Computed values

Within DFT (r2SCAN), rock salt NbC in Fm-3m is found to have a unit-cell volume of 89.82 Å³ and a number of atoms in the cell of 8. SrCu2SeS in Cmcm was studied in DFT (r2SCAN), where its unit-cell volume equals 388.0 Å³ and its number of formula units Z equals 4. Within MACE-MPA-0 (machine-learned potential), W5Mo2 in Fmmm is found to have a unit-cell volume (28 atoms) of 445.6 Å³. Ag2MnSnS4 in I-42m was studied in N12, where its unit-cell volume equals 306.6 Å³ and its number of formula units Z equals 2. LaNi2P2 in I4/mmm was studied in PET-OMat-S (machine-learned potential), where its unit-cell volume equals 155.7 Å³, its number of atoms in the cell equals 10 and its volume per atom equals 15.57 Å³. BaCaN4 in C2 was studied in MS-PBEl, where its unit-cell volume (12 atoms) equals 193.0 Å³. Cs6Ag3Ta2SbTe12 in Fddd was studied in r2SCANh, where its unit-cell volume equals 8175 Å³ and its number of atoms in the cell equals 192. TiMoBC in Cmcm was studied in r2SCAN+rVV10, where its unit-cell volume equals 165.1 Å³ and its number of atoms in the cell equals 16. Within optPBE-vdW, Ga2Al2AsP3 in P3m1 is found to have a unit-cell volume (8 atoms) of 173.7 Å³. Within DFT (r2SCAN), NpCoC in P4_2/mmc is found to have a unit-cell volume (6 atoms) of 93.96 Å³. Within DFT-PBE, La2ScAlO6 in R-3 is found to have a unit-cell volume (hexagonal axes) of 370.0 Å³ and a number of atoms in the cell of 30. Within r2SCAN+rVV10, KLaPt4 in F-43m is found to have a unit-cell volume (24 atoms) of 464.4 Å³.